r²SCAN run on Heusler FeCo2Ge (Fm-3m) finished: cell volume (Z = 4) = 185.3 Å³, volume per atom = 11.58 Å³
EAM (force field) run on Mo3Al (Immm) finished: unit cell volume (8 atoms) = 129.0 Å³
r²SCAN run on NbTiGdN4 (I2_12_12_1) finished: unit cell volume = 363.4 Å³, number of formula units Z = 4
r²SCAN run on ThMgF6 (R-3) finished: cell volume V (hexagonal axes) = 380.9 Å³, number of formula units Z = 3